hybrid DFT (HSE06) gives a boron-on-aluminum substitution (BAl) in a-Al2MgO4 (site-to-site average) (remark: this method failed its lab check; a learned potential made the glass; often metastable; the carrier often lies away from the defect) a (0/-) charge transition level above the VBM of 5.50 eV and a (0/-) charge transition level below the CBM of -0.32 eV. r²SCAN with HSE06 band edges predicts that antisite fluorine on the oxygen sublattice (FO) in Bi2F2O9Rb2Se3 [Cm, monoclinic] (2a (0.94, 0, 0.42)) (remark: further charges may be stable) has a (+/0) charge transition level above the VBM of 2.29 eV, a (+/0) charge transition level below the CBM of 2.24 eV, a (0/-) charge transition level above the VBM of 2.63 eV and a (0/-) charge transition level below the CBM of 1.90 eV. hybrid DFT (HSE06) predicts that a phosphorus-on-sulfur substitution (PS) in bismuthinite (bismuth trisulfide) (Wyck. 4c, x/a = 0.05, y/b = 0.25, z/c = 0.63) (remark: further charges may be stable) has a (3+/-) charge transition level above the VBM of 1.03 eV and a (3+/-) charge transition level below the CBM of 0.95 eV. r²SCAN+rVV10 with HSE06 band edges predicts that Eu on the Sb site in orthorhombic InSbS₃ [Pnma] has a (0/-) charge transition level above the VBM of 0.99 eV and a (0/-) charge transition level below the CBM of 1.14 eV. r²SCAN+rVV10 with HSE06 band edges predicts that a nitrogen interstitial defect (N_i) in zinc-blende indium monophosphide [F-43m, cubic] has a (+/0) charge transition level above the VBM of 0.64 eV and a (+/0) charge transition level below the CBM of 0.78 eV. r²SCAN+rVV10 with HSE06 band edges gives a magnesium-on-indium substitution (MgIn) in AgIn2SbTe2 [Cmc21, orthorhombic] a (0/-) charge transition level above the VBM of 0.07 eV and a (0/-) charge transition level below the CBM of 0.40 eV. hybrid DFT (HSE06) predicts that a nitrogen-on-oxygen substitution (NO) in In6MoO12 [R-3, rhombohedral] (on the 18f position with (x, y, z) = (0.02, 0.18, 0.88)) (remark: further charges may be stable) has a (3+/-) charge transition level above the VBM of 2.14 eV and a (3+/-) charge transition level below the CBM of 1.53 eV. r²SCAN with HSE06 band edges gives an oxygen vacancy defect (VO) in ferroelectric lithium metaniobate (remark: further charges may be stable) a (2+/+) charge transition level above the VBM of 4.04 eV.